{"compound": "MgAgZn2", "space_group": "P4/mmm", "system": "on the lattice of MgPdZn2", "method": "r²SCAN", "lowest optical phonon at the zone centre (negative if imaginary) [cm⁻¹]": 120.6}
{"compound": "MgCd3S2Se2", "space_group": "R3m, rhombohedral", "method": "PET-OMat-S (machine-learned potential)", "lowest optical phonon at the zone centre (negative if imaginary) [cm⁻¹]": 30.56}
{"compound": "Na2InAlTe4", "space_group": "I-4", "method": "r²SCAN", "lowest optical phonon at the zone centre (negative if imaginary) [cm⁻¹]": 36.82}
{"compound": "Cu2AlBSe4", "space_group": "I-4, tetragonal", "method": "r2SCAN+D4", "lowest optical phonon at the zone centre (negative if imaginary) [cm⁻¹]": 68.83, "mean electronic relative permittivity": 7.825, "long-wavelength refractive index (mean over directions)": 2.797}
{"compound": "Co2AgAl", "space_group": "P3m1, trigonal", "method": "r²SCAN", "lowest optical phonon at the zone centre (negative if imaginary) [cm⁻¹]": 70.88}
{"compound": "Ca2InCuP2", "space_group": "P-6m2, hexagonal", "method": "LDA", "lowest optical phonon at the zone centre (negative if imaginary) [cm⁻¹]": -134.9}
{"compound": "PbNb2O6", "space_group": "C2/m, monoclinic", "system": "under biaxial strain of +1.5% in the (001) plane", "method": "r²SCAN", "lowest optical phonon at the zone centre (negative if imaginary) [cm⁻¹]": 48.01}
{"compound": "La3AlS", "space_group": "Pm-3m, cubic", "method": "LDA", "lowest optical phonon at the zone centre (negative if imaginary) [cm⁻¹]": 36.57}
{"compound": "LaAuO2", "space_group": "R-3m, rhombohedral", "system": "under biaxial strain of +1.5% in the (0001) plane", "method": "N12", "lowest optical phonon at the zone centre (negative if imaginary) [cm⁻¹]": 82.22}
{"compound": "NbCu5", "space_group": "Cmmm", "method": "GGA-PBEsol", "lowest optical phonon at the zone centre (negative if imaginary) [cm⁻¹]": -46.34}
{"compound": "Sc2GeTe", "space_group": "R-3m, rhombohedral", "method": "PET-OMat-S (machine-learned potential)", "lowest optical phonon at the zone centre (negative if imaginary) [cm⁻¹]": 116.5}
{"compound": "La2InSn3Al4", "space_group": "Amm2, orthorhombic", "system": "in the unit cell of La2InGa3Al4", "method": "r²SCAN", "lowest optical phonon at the zone centre (negative if imaginary) [cm⁻¹]": -38.29}
{"compound": "NaMoCl6", "space_group": "R-3, rhombohedral", "system": "uniaxial [0001] strain of +1%", "method": "r²SCAN", "lowest optical phonon at the zone centre (negative if imaginary) [cm⁻¹]": -369.7}
{"compound": "SrBiSbB2O7", "space_group": "R3, rhombohedral", "method": "MACE-MPA-0 (machine-learned potential)", "lowest optical phonon at the zone centre (negative if imaginary) [cm⁻¹]": 21.00}
{"compound": "NaCaAsO4", "space_group": "I-4, tetragonal", "method": "GGA-PBEsol", "lowest optical phonon at the zone centre (negative if imaginary) [cm⁻¹]": 114.2}
{"compound": "cotunnite-type ZrO2", "method": "LDA", "lowest optical phonon at the zone centre (negative if imaginary) [cm⁻¹]": 119.5, "mean electronic relative permittivity": 6.207, "long-wavelength refractive index (mean over directions)": 2.491, "experimental value": "ZrO2 (phase not stated): electronic permittivity 4.84, refractive index 2.13"}
{"compound": "CrC2", "space_group": "P6/mmm, hexagonal", "method": "MACE-MPA-0 (machine-learned potential)", "remark": "not the ground state", "lowest optical phonon at the zone centre (negative if imaginary) [cm⁻¹]": -385.2}
{"compound": "CoNi7Si2Ge2", "space_group": "Pm, monoclinic", "method": "PET-OMat-S (machine-learned potential)", "lowest optical phonon at the zone centre (negative if imaginary) [cm⁻¹]": 95.76}
{"compound": "ZrSn3SSe7", "space_group": "P3m1, trigonal", "method": "SevenNet-l3i5+D3(BJ) (machine-learned potential)", "lowest optical phonon at the zone centre (negative if imaginary) [cm⁻¹]": 14.98}
{"compound": "MgHg2Zn5Te8", "space_group": "P3m1", "method": "GGA-PBEsol", "lowest optical phonon at the zone centre (negative if imaginary) [cm⁻¹]": 15.27, "mean lattice thermal conductivity at 300 K [W/(m K)]": 2.274, "lattice thermal conductivity across the c axis at 300 K [W/(m K)]": 2.745, "lattice thermal conductivity along the c axis at 300 K [W/(m K)]": 1.332, "mean lattice thermal conductivity at 300 K with a single isotope of each element [W/(m K)]": 2.316}
{"compound": "half-Heusler HfIrBi", "method": "PET-OMat-S (machine-learned potential)", "lowest optical phonon at the zone centre (negative if imaginary) [cm⁻¹]": 134.1}
{"compound": "InSbS3", "space_group": "Cmc21", "method": "rVV10", "lowest optical phonon at the zone centre (negative if imaginary) [cm⁻¹]": 21.30}
{"compound": "rutile SnO2", "system": "under biaxial strain of +1% in the (100) plane", "method": "rigid-ion Morse (force field)", "lowest optical phonon at the zone centre (negative if imaginary) [cm⁻¹]": 170.8}
{"compound": "Fe3Ni", "space_group": "P63/mmc, hexagonal", "method": "SevenNet-l3i5 (machine-learned potential)", "remark": "not the ground state", "lowest optical phonon at the zone centre (negative if imaginary) [cm⁻¹]": 84.77}
{"compound": "TaNi2Si2", "space_group": "I4/mmm, tetragonal", "method": "PET-OMat-S (machine-learned potential)", "lowest optical phonon at the zone centre (negative if imaginary) [cm⁻¹]": 132.5}
{"compound": "NbMoRuC", "space_group": "P-6m2", "method": "GGA-PBEsol", "lowest optical phonon at the zone centre (negative if imaginary) [cm⁻¹]": 58.96}
{"compound": "KBiHfTiO6", "space_group": "F-43m, cubic", "method": "GGA-PBEsol", "lowest optical phonon at the zone centre (negative if imaginary) [cm⁻¹]": -263.4}
{"compound": "MnCo2Ge", "space_group": "Fm-3m, cubic", "method": "HSE", "lowest optical phonon at the zone centre (negative if imaginary) [cm⁻¹]": 205.0}
{"compound": "MgSn2S3", "space_group": "I4/mmm, tetragonal", "method": "PET-OMAD-S (machine-learned potential)", "lowest optical phonon at the zone centre (negative if imaginary) [cm⁻¹]": 41.55}
{"compound": "SrCu3O4", "space_group": "Cmmm", "method": "GGA-PBEsol", "remark": "doubtful", "lowest optical phonon at the zone centre (negative if imaginary) [cm⁻¹]": 123.3}
{"compound": "La2CdO2", "space_group": "I4/mmm, tetragonal", "system": "in the unit cell of La2ZnO2", "method": "PET-OMat-S (machine-learned potential)", "lowest optical phonon at the zone centre (negative if imaginary) [cm⁻¹]": 75.68}
{"compound": "Pt3Au2", "space_group": "P-3m1, trigonal", "method": "GGA-PBEsol", "lowest optical phonon at the zone centre (negative if imaginary) [cm⁻¹]": 27.60, "resistivity from phonons at 300 K (in the basal plane) [μΩ cm]": 8.969, "resistivity from phonons at 300 K (along c) [μΩ cm]": 11.66, "electron-phonon coupling constant λ": 0.368, "electrons' mean free path at 300 K [nm]": 7.836}